Computed values

intermetallic Ni6AuZn5 (No. 10)
functional: DFT-r2SCAN
V/N: 12.0 Å^3/atom

Tl2ZrSe3 (thallium zirconium selenide) (No. 11), (010) surface, 4.0 Å film
functional: DFT-r2SCAN
surface IP: 5.73 eV

PtY/a-HfO2
functional: DFT-r2SCAN
remark: a learned potential made the glass
work function Φ of the detached electrode: 2.97 eV
work of separation with slabs frozen at the interface geometry: 2.71 J m⁻²

CaLa2CuAl3Ge2 (No. 38)
functional: DFT-r2SCAN
V/N: 22.0 Å^3/atom